Simulation summary

Interstitial O in Sc2(SeO3)3 (P63/m) was studied in r²SCAN with HSE06 band edges, where its (0/2-) charge transition level above the VBM equals 3.77 eV and its (0/2-) charge transition level below the CBM equals 1.94 eV. Within r²SCAN with HSE06 band edges, F on O's site in delafossite CuGaO2 (R-3m) is found to have a (+/0) charge transition level above the VBM of 2.38 eV and a donor ionization energy (+/0) of 0.07 eV. An O substitutional on N complexed with a C substitutional on B (ON–CB) in boron nitride (No. 216) was studied in r2SCAN (remark: C_B–O_N(-3) has rearranged away from the named sites; some electrons of C_B–O_N(-3) may be the host's own), where its (-/3-) charge transition level above the VBM equals 5.08 eV. Ag on Zn's site in Ag2ZnSiS4 (Pc) was studied in HSE06 (remark: further charges may be stable), where its acceptor ionization energy (0/-) equals 0.56 eV and its (0/-) charge transition level below the CBM equals 2.40 eV. Within r²SCAN with HSE06 band edges, a Li substitutional on Ca (LiCa) in Ca2ZnO3 (No. 36) (remark: further charges may be stable) is found to have an acceptor ionization energy (0/-) of 1.12 eV and a (0/-) charge transition level below the CBM of 2.94 eV. Interstitial N in Zn2GaPN4 (I-4) was studied in r²SCAN with HSE06 band edges, where its (+/0) charge transition level above the VBM equals 1.91 eV, its donor ionization energy (+/0) equals 1.97 eV, its acceptor ionization energy (0/-) equals 2.75 eV and its (0/-) charge transition level below the CBM equals 1.13 eV. Within r²SCAN with HSE06 band edges, a Mg vacancy (VMg) in rock-salt magnesium selenide (No. 225) is found to have a (-/2-) charge transition level above the VBM of 0.81 eV and a (-/2-) charge transition level below the CBM of 1.84 eV. Within r²SCAN with HSE06 band edges, an Ag self-interstitial (Ag_i) in orthorhombic silver thiogallate is found to have a (+/0) charge transition level above the VBM of 2.35 eV and a donor ionization energy (+/0) of 0.03 eV. N in an interstitial position (N_i) in alpha-aluminum oxide (No. 167) was studied in r²SCAN with HSE06 band edges (remark: further charges may be stable), where its acceptor ionization energy (0/-) equals 3.96 eV and its (0/-) charge transition level below the CBM equals 4.14 eV. Within r2SCAN, a C substitutional on Si complexed with an Al substitutional on Si (CSi–AlSi) in β-silicon nitride (remark: the host may rearrange around Al_Si–C_Si(+1)) is found to have a (+/0) charge transition level above the VBM of -0.31 eV. Within DD-RSH-CAM, a Li substitutional on Mg (LiMg) in akimotoite (magnesium metasilicate) (remark: further charges may be stable) is found to have a (+/0) charge transition level above the VBM of 2.08 eV, a donor ionization energy (+/0) of 8.12 eV, an acceptor ionization energy (0/-) of 2.41 eV and a (0/-) charge transition level below the CBM of 7.79 eV. Within r2SCAN, H in an interstitial position complexed with a Ge vacancy (H_i–V_Ge) in zinc-blende Si0.5Ge0.5 (alloy with ordered site occupancy) (remark: v_Ge–H_i(-2) can rearrange into a lower defect; v_Ge–H_i(-3) can rearrange into a lower defect; at or just beyond a band edge in HSE06) is found to have a (2-/3-) charge transition level above the VBM of 1.01 eV. Within HSE06, an O self-interstitial (O_i) in delafossite copper scandium oxide (No. 166) is found to have a (+/0) charge transition level above the VBM of 0.81 eV, a donor ionization energy (+/0) of 2.78 eV, an acceptor ionization energy (0/-) of 1.69 eV, a (0/-) charge transition level below the CBM of 1.91 eV, a (-/2-) charge transition level above the VBM of 2.30 eV and a (-/2-) charge transition level below the CBM of 1.30 eV. A W substitutional on Ga (WGa) in melt-quenched amorphous indium-gallium-zinc-oxygen (14.3 at.% In, 14.3 at.% Ga, 14.3 at.% Zn and 57.1 at.% O) (arithmetic mean over sites) was studied in HSE06 (remark: this method failed its lab check; a learned potential made the glass; often metastable), where its (3+/+) charge transition level above the VBM equals 2.72 eV and its (3+/+) charge transition level below the CBM equals 0.01 eV. Within r²SCAN+rVV10 with HSE06 band edges, a Si vacancy (VSi) in BaGeSiS4 (No. 11) is found to have a (2-/3-) charge transition level above the VBM of 2.79 eV, a (2-/3-) charge transition level below the CBM of 0.61 eV, a (3-/4-) charge transition level above the VBM of 2.82 eV and a (3-/4-) charge transition level below the CBM of 0.58 eV. Within DD-RSH-CAM, a Cu-on-Hg antisite defect (CuHg) in wurtz-stannite Cu2HgSiS4 is found to have an acceptor ionization energy (0/-) of 0.70 eV and a (0/-) charge transition level below the CBM of 1.44 eV. A F substitutional on Se (FSe) in rock-salt barium selenide (No. 225) was studied in r²SCAN+rVV10 with HSE06 band edges, where its (+/0) charge transition level above the VBM equals 2.77 eV and its donor ionization energy (+/0) equals 0.04 eV. Within HSE06, a P substitutional on Se (PSe) in In3AsSe3 (No. 8) (2a site at (0.68, 0, 0.53)) (remark: further charges may be stable) is found to have a (+/0) charge transition level above the VBM of 0.33 eV, a donor ionization energy (+/0) of 0.57 eV, an acceptor ionization energy (0/-) of 0.35 eV and a (0/-) charge transition level below the CBM of 0.55 eV. Within r²SCAN with HSE06 band edges, a Zn vacancy (VZn) in Sr3ZnPtO6 (No. 167) (remark: further charges may be stable) is found to have a (-/2-) charge transition level above the VBM of 1.42 eV and a (-/2-) charge transition level below the CBM of 2.98 eV. An Al substitutional on Sn (AlSn) in CaSn(BO3)2 (No. 148) was studied in HSE06 (remark: further charges may be stable), where its acceptor ionization energy (0/-) equals 0.97 eV and its (0/-) charge transition level below the CBM equals 4.91 eV. Within HSE06, H in an interstitial position (H_i) in Ba2MgAs2 (No. 36) is found to have a (+/-) charge transition level above the VBM of 0.76 eV and a (+/-) charge transition level below the CBM of 0.70 eV. Within r²SCAN with HSE06 band edges, a Cr substitutional on Ga (CrGa) in Ca3Ga2P4 (No. 15) is found to have a (+/0) charge transition level above the VBM of 0.27 eV, a donor ionization energy (+/0) of 1.41 eV, an acceptor ionization energy (0/-) of 0.65 eV, a (0/-) charge transition level below the CBM of 1.03 eV, a (-/2-) charge transition level above the VBM of 1.21 eV and a (-/2-) charge transition level below the CBM of 0.48 eV. Within DD-RSH-CAM, a Na substitutional on Sr (NaSr) in strontium hydroxide (No. 62) (remark: further charges may be stable) is found to have an acceptor ionization energy (0/-) of 2.93 eV and a (0/-) charge transition level below the CBM of 5.63 eV. A Ni substitutional on Nb (NiNb) in NbO(AsO4) (No. 85) was studied in r²SCAN with HSE06 band edges (remark: further charges may be stable), where its (-/3-) charge transition level above the VBM equals 2.60 eV and its (-/3-) charge transition level below the CBM equals 2.24 eV.